Simulation summary

Compound & Symmetry & Method & Unit cell volume (hexagonal axes) [Å³] & Number of formula units Z & Volume per atom [Å³] \\
\hline
Ag3SBr & R3 & LDA & 303.0 & 3 & 20.20 \\